First-principles data

r2SCAN+rVV10 shifted to the HSE06 gap run on BeCdTe2 [#31] finished: calculated blueshift of the absorption onset from the bandgap = 0.43 eV, energy at which direct absorption first reaches 10 per micrometre = 3.31 eV, α at 589 nm (direct transitions only) = 0.00 per μm, ideal PCE at 0.5 μm absorber thickness (direct transitions only) = 8.5 %
r2SCAN+U shifted to the HSE06 gap run on IrCoLaRaO6 [#1] finished: calculated blueshift of the absorption onset from the bandgap = 0.02 eV, energy at which direct absorption first reaches 10 per micrometre = 1.42 eV, α at 589 nm (direct transitions only) = 11 per μm, ideal PCE at 0.5 μm absorber thickness (direct transitions only) = 32.1 %
r2SCAN+rVV10 shifted to the HSE06 gap run on ULiI6 [#5] finished: calculated blueshift of the absorption onset from the bandgap = 0.11 eV, energy at which direct absorption first reaches 10 per micrometre = 2.05 eV, α at 589 nm (direct transitions only) = 11 per μm, ideal PCE at 0.5 μm absorber thickness (direct transitions only) = 25.3 %
r2SCAN+U+rVV10 shifted to the HSE06 gap run on Mn2CuCsCl8 [#147] finished: calculated blueshift of the absorption onset from the bandgap = 0.12 eV, energy at which direct absorption first reaches 10 per micrometre = 1.02 eV, α at 589 nm (direct transitions only) = 11 per μm, ideal PCE at 0.5 μm absorber thickness (direct transitions only) = 25.5 %
r2SCAN shifted to the HSE06 gap run on NpPdCd2O6 [#12] finished: calculated blueshift of the absorption onset from the bandgap = 0.48 eV, energy at which direct absorption first reaches 10 per micrometre = 3.27 eV, α at 589 nm (direct transitions only) = 0.00 per μm, ideal PCE at 0.5 μm absorber thickness (direct transitions only) = 6.9 %
r2SCAN+rVV10 shifted to the HSE06 gap run on BaAuScTe2Se [Cmcm] finished: calculated blueshift of the absorption onset from the bandgap = 0.38 eV, energy at which direct absorption first reaches 10 per micrometre = 2.36 eV, α at 589 nm (direct transitions only) = 4.6 per μm, ideal PCE at 0.5 μm absorber thickness (direct transitions only) = 21.5 %
r2SCAN shifted to the HSE06 gap run on PtOsZr2Sb2 [#122] finished: calculated blueshift of the absorption onset from the bandgap = 0.39 eV, energy at which direct absorption first reaches 10 per micrometre = 2.30 eV, α at 589 nm (direct transitions only) = 0.40 per μm, ideal PCE at 0.5 μm absorber thickness (direct transitions only) = 16.2 %
r2SCAN+rVV10 shifted to the HSE06 gap run on NpAcN2I [#11] finished: calculated blueshift of the absorption onset from the bandgap = 0.03 eV, energy at which direct absorption first reaches 10 per micrometre = 2.29 eV, α at 589 nm (direct transitions only) = 0.00 per μm, ideal PCE at 0.5 μm absorber thickness (direct transitions only) = 16.4 %
r2SCAN+rVV10 shifted to the HSE06 gap run on Ga2CuSe3Br [#8] finished: calculated blueshift of the absorption onset from the bandgap = 0.30 eV, energy at which direct absorption first reaches 10 per micrometre = 3.20 eV, α at 589 nm (direct transitions only) = 1.6 per μm, ideal PCE at 0.5 μm absorber thickness (direct transitions only) = 22.8 %
r2SCAN shifted to the HSE06 gap run on CuPS3 [#136] finished: calculated blueshift of the absorption onset from the bandgap = 0.32 eV, energy at which direct absorption first reaches 10 per micrometre = 2.74 eV, α at 589 nm (direct transitions only) = 0.00 per μm, ideal PCE at 0.5 μm absorber thickness (direct transitions only) = 10.9 %
r2SCAN shifted to the HSE06 gap run on InAlP2 [P-4m2] finished: calculated blueshift of the absorption onset from the bandgap = 0.25 eV, energy at which direct absorption first reaches 10 per micrometre = 3.34 eV, α at 589 nm (direct transitions only) = 0.00 per μm, ideal PCE at 0.5 μm absorber thickness (direct transitions only) = 10.1 %
r2SCAN+rVV10 shifted to the HSE06 gap run on C7H8N2OS2 [#2] finished: calculated blueshift of the absorption onset from the bandgap = 0.32 eV, energy at which direct absorption first reaches 10 per micrometre = 2.94 eV, α at 589 nm (direct transitions only) = 0.00 per μm, ideal PCE at 0.5 μm absorber thickness (direct transitions only) = 5.0 %